Calculations on Sc4Co5RhSn4 [Pm, no. 6] with PET-OMat-S (machine-learned potential) yield a bulk modulus B0 of 120 GPa.
With MACE-MPA-0 (machine-learned potential), we obtain for Rb3CoH6 [Fm-3m] a bulk modulus B0 of 25 GPa.
Calculations on Au8In2Bi [P-1, no. 2] with r2SCAN yield a bulk modulus B0 of 83 GPa.
With r2SCAN, we obtain for Ba8SrPd4 [C2/m] a bulk modulus B0 of 16 GPa.
With r2SCAN+rVV10, we obtain for (NH4)6Zn6RhF21 [R-3, no. 148] a bulk modulus B0 of 86 GPa.
With r2SCAN, we obtain for Fe2Co5Ni5 [P4/mmm, no. 123] a bulk modulus B0 of 209 GPa.
Calculations on ZrAsO4 [Cm, no. 8] with r2SCAN yield a bulk modulus B0 of 71 GPa.
Calculations on Ba2Ag5Al5 [Amm2, no. 38] with r2SCAN yield a bulk modulus B0 of 62 GPa.
Calculations on CuRh2O6 [Pnnm, no. 58] with r2SCAN+U+rVV10 yield a bulk modulus B0 of 194 GPa.
With r2SCAN, we obtain for YScPa2O8 [P-42m, no. 111] a bulk modulus B0 of 186 GPa.
With r2SCAN+rVV10, we obtain for MgCoOS [P6_3mc, no. 186] a bulk modulus B0 of 87 GPa.
Calculations on Rh3AuAl4 [P4/mmm, no. 123] with PBEsol yield a bulk modulus B0 of 188 GPa.
Calculations on BaCdS2 [Pnma] with r2SCAN yield a bulk modulus B0 of 32 GPa.
Calculations on Zr2TiPd4Sb4 [I-42m, no. 121] with r2SCAN yield a bulk modulus B0 of 113 GPa.
Calculations on Rh3Sn2Sb [P-62m] with r2SCAN yield a bulk modulus B0 of 141 GPa.
With r2SCAN, we obtain for Ti2Co2Ga [Immm] a bulk modulus B0 of 173 GPa.
Calculations on high-temperature V3O5 [C2/c] with r2SCAN yield a bulk modulus B0 of 222 GPa. In the lab, V3O5 (P2/c) shows a bulk modulus of 269 GPa (single crystal, isothermal, linear PV fit, diamond anvil cell XRD).
With r2SCAN, we obtain for Ti5Si2As [I4/mcm, no. 140] a bulk modulus B0 of 147 GPa.
Calculations on rubidium disulfide (Rb2S2) [Immm, no. 71] with r2SCAN+rVV10 yield a bulk modulus B0 of 17 GPa.
With optB88-vdW, we obtain for Nb2Sn [Cmmm, no. 65] a bulk modulus B0 of 144 GPa.
With r2SCAN, we obtain for Fe2P3Se [Pm, no. 6] a bulk modulus B0 of 150 GPa.
With r2SCAN+rVV10, we obtain for SrAg2SiS4 [I222, no. 23] a bulk modulus B0 of 56 GPa.
Calculations on ScPt5Al [P4/mmm] with r2SCAN yield a bulk modulus B0 of 198 GPa.
With r2SCAN, we obtain for Na2BaTa2O7 [I4/mmm, no. 139] a bulk modulus B0 of 127 GPa.